Calculations on Ca3Al2O6 (space group I4/mmm) with HSE yield a lowest optical phonon at the zone centre (negative if imaginary) of 128.0 cm⁻¹.
With HISS, we obtain for bismuth niobate (space group Cmc2_1, no. 36) a lowest optical phonon at the zone centre (negative if imaginary) of -110.6 cm⁻¹.
Calculations on ZnNbF6 (space group P312, no. 149) with PET-OMAD-S (machine-learned potential) yield a lowest optical phonon at the zone centre (negative if imaginary) of 102.5 cm⁻¹.
Calculations on ScMo2Si2 (space group P4/mbm, no. 127) with PET-MAD-S 1.6 (machine-learned potential) yield a lowest optical phonon at the zone centre (negative if imaginary) of 124.9 cm⁻¹.
Calculations on MgAl2Se4 (space group R-3m) with HSE06+D3 yield a lowest optical phonon at the zone centre (negative if imaginary) of 39.08 cm⁻¹.
Calculations on V2WRh (space group P4/mmm) with PET-OMat-S (machine-learned potential) yield a lowest optical phonon at the zone centre (negative if imaginary) of 120.5 cm⁻¹.
With GGA-PBEsol, we obtain for CsPbO6I (space group P312) a lowest optical phonon at the zone centre (negative if imaginary) of 52.06 cm⁻¹, a mean electronic relative permittivity of 3.490 and a long-wavelength refractive index (mean over directions) of 1.868.
With GGA-PBEsol, we obtain for CuNb2Sb3 (space group P-4m2) a lowest optical phonon at the zone centre (negative if imaginary) of 91.67 cm⁻¹.
With r²SCAN+D3(BJ), we obtain for Al2PAsO8 (space group Cmmm, no. 65) (on the lattice of Al2PSbO8) a lowest optical phonon at the zone centre (negative if imaginary) of 208.4 cm⁻¹, a mean electronic relative permittivity of 3.754 and a long-wavelength refractive index (mean over directions) of 1.938.
With HSE06+D3(BJ), we obtain for AgAsCO (space group P21/m) a lowest optical phonon at the zone centre (negative if imaginary) of 27.64 cm⁻¹.
Calculations on TiMn2Ga (space group Fm-3m, no. 225) (-1.2% biaxial strain in the (001) plane) with MACE-MPA-0 (machine-learned potential) yield a lowest optical phonon at the zone centre (negative if imaginary) of 197.2 cm⁻¹.
With r²SCAN, we obtain for TaPt3 (space group Pm-3m) a lowest optical phonon at the zone centre (negative if imaginary) of 97.81 cm⁻¹.
Calculations on silver gallium telluride (space group I-42d, no. 122) (-3% biaxial strain in the (110) plane) with HSE yield a lowest optical phonon at the zone centre (negative if imaginary) of 27.39 cm⁻¹.
Calculations on AsSe2 (space group C2/m, no. 12) with r²SCAN+D3(BJ) yield a lowest optical phonon at the zone centre (negative if imaginary) of -79.31 cm⁻¹.
With PBEsol0+SOC, we obtain for LiSc2NbO6 (space group R3) (+3% biaxial strain in the (0001) plane) a lowest optical phonon at the zone centre (negative if imaginary) of 154.9 cm⁻¹.
Calculations on LiBeN (space group P2_1/c, no. 14) with GGA-PBEsol yield a lowest optical phonon at the zone centre (negative if imaginary) of 274.7 cm⁻¹, a mean lattice thermal conductivity at 300 K of 16.17 W/(m K) and a mean lattice thermal conductivity at 300 K with a single isotope of each element of 16.58 W/(m K).
With r²SCAN, we obtain for KMgBi (space group P4/nmm, no. 129) (at 8 GPa) a lowest optical phonon at the zone centre (negative if imaginary) of 63.47 cm⁻¹.
With GGA-PBEsol, we obtain for TiVNi6 (space group Cmmm, no. 65) a lowest optical phonon at the zone centre (negative if imaginary) of 137.6 cm⁻¹.
With r²SCAN, we obtain for ScNiF6 (space group R-3, no. 148) (at 6 GPa) a lowest optical phonon at the zone centre (negative if imaginary) of 142.9 cm⁻¹.
Calculations on ordered W0.5Mo0.5Pt (space group Cmmm, no. 65) with GGA-PBEsol yield a lowest optical phonon at the zone centre (negative if imaginary) of 62.39 cm⁻¹.
Calculations on iodyl fluoride (space group Cc, no. 9) with PET-OMat-S+D3(BJ) (machine-learned potential) yield a lowest optical phonon at the zone centre (negative if imaginary) of 83.88 cm⁻¹.
With PET-OMAD-S (machine-learned potential), we obtain for vanadium arsenide (space group I4_1md, no. 109) a lowest optical phonon at the zone centre (negative if imaginary) of 163.8 cm⁻¹.
With GGA-PBEsol, we obtain for NaScS2 (space group R3m, no. 160) a lowest optical phonon at the zone centre (negative if imaginary) of 122.8 cm⁻¹, a mean electronic relative permittivity of 6.276, a mean lattice thermal conductivity at 300 K of 5.510 W/(m K), a lattice thermal conductivity across the c axis at 300 K of 6.989 W/(m K), a lattice thermal conductivity along the c axis at 300 K of 2.552 W/(m K) and a mean lattice thermal conductivity at 300 K with a single isotope of each element of 5.528 W/(m K).
With MACE-MPA-0 (machine-learned potential), we obtain for Sr2Li2CoO2S2 (space group I4/mmm) (+1.5% uniaxial strain along [001], other dimensions held) (remark: doubtful: it relaxed to a cell whose proportions differ from the given one's by over 8%) a lowest optical phonon at the zone centre (negative if imaginary) of 73.45 cm⁻¹.
With GGA-PBEsol, we obtain for ordered HgSe0.75Te0.25 (space group Cm, no. 8) (on the lattice of Cd4Se3Te) a lowest optical phonon at the zone centre (negative if imaginary) of 12.75 cm⁻¹.
With HSE, we obtain for Ca2Co3Cu (space group R-3m) (on the lattice of Ca2Co3Au) a lowest optical phonon at the zone centre (negative if imaginary) of 92.15 cm⁻¹.
Calculations on CsNa2TaSe4 (space group I-42m, no. 121) with AM05 yield a lowest optical phonon at the zone centre (negative if imaginary) of 38.99 cm⁻¹.
Calculations on Sr3MgO (space group Pm-3m, no. 221) with SevenNet-l3i5 (machine-learned potential) yield a lowest optical phonon at the zone centre (negative if imaginary) of 81.92 cm⁻¹.
With r²SCAN, we obtain for Tl2PdCl3Br (space group Amm2, no. 38) (+1.6% uniaxial strain along [001], other dimensions held) a lowest optical phonon at the zone centre (negative if imaginary) of 30.60 cm⁻¹, a mean electronic relative permittivity of 3.745 and a long-wavelength refractive index (mean over directions) of 1.935.
Calculations on ThCdNAs (space group R-3m) with SevenNet-0+D3(BJ) (machine-learned potential) yield a lowest optical phonon at the zone centre (negative if imaginary) of 56.40 cm⁻¹.
Calculations on Cs2AgF3 (space group Immm) with PET-MAD-S 1.6 (machine-learned potential) yield a lowest optical phonon at the zone centre (negative if imaginary) of -103.0 cm⁻¹.
Calculations on LiZrRhSn (space group F-43m) with PET-MAD-S 1.6 (machine-learned potential) yield a lowest optical phonon at the zone centre (negative if imaginary) of 153.9 cm⁻¹, a mean lattice thermal conductivity at 300 K of 6.285 W/(m K) and a mean lattice thermal conductivity at 300 K with a single isotope of each element of 6.471 W/(m K).